Calculated properties

At the r²SCAN+U+rVV10 level, Cs2NiMnBr6 (space group R-3m, #166) shows a volume of the unit cell (hexagonal axes) of 1809 Å³, a number of formula units Z of 6 and a volume per atom of 30.15 Å³.
According to r²SCAN, MnCuAsS (space group Cmcm, #63) has a volume of the conventional unit cell (Z = 4) of 311.2 Å³.
According to r²SCAN, YGe3 (space group Pm-3m) has a volume of the unit cell (4 atoms) of 79.56 Å³ and a volume per atom of 19.89 Å³.
At the GGA-PBE level, InAlN2 (space group P3m1, #156) shows a cell volume V of 106.0 Å³ and a number of formula units Z of 2.
According to r²SCAN+D4, SiPH6I (space group Cm, #8) has a conventional cell volume of 298.1 Å³ and a number of atoms in the cell of 18.
At the r²SCAN level, Li2CuAgO4 (space group Pmm2, #25) shows a volume of the conventional unit cell (Z = 1) of 90.11 Å³ and a volume per atom of 11.26 Å³.
According to GGA-PBEsol, C15 TaV2 (space group Fd-3m) has a unit-cell volume of 350.5 Å³, a number of formula units Z of 8 and a volume per atom of 14.60 Å³.
At the GGA-PBEsol level, MoTe2 (space group Pnnm, #58) shows a conventional cell volume of 138.6 Å³ and a number of atoms in the cell of 6.
At the r²SCAN level, Li7Fe4S8 (space group Cm, #8) shows a cell volume V (38 atoms) of 696.9 Å³.
At the GGA-PBEsol level, Mg5Hf3 (space group P4/mmm, #123) shows a unit cell volume (8 atoms) of 175.2 Å³.
At the Stillinger-Weber (force field) level, HgCdSTe (space group P3m1, #156) shows a unit cell volume (4 atoms) of 116.4 Å³.
At the r²SCAN level, Nb2B (space group I4/mcm, #140) shows a conventional cell volume (12 atoms) of 164.9 Å³.